Q: What does r²SCAN+rVV10 give for InSiSe3 in C2/m?
A: The effective mass of electrons along the crystallographic b axis is 0.14 mₑ, the me* (15° from [101]) is 0.56 mₑ and the me* (2° from [10−1]) is 1.4 mₑ.

Q: What does N12 give for Sr2AuP in R3m?
A: The C33 is 49.98 GPa, the C44 is 15.23 GPa, the Poisson's ratio (Hill) is 0.280, the polycrystalline longitudinal sound velocity is 3.142 km s⁻¹, the polycrystalline transverse sound velocity is 1.736 km s⁻¹ and the θD^el is 183.5 K.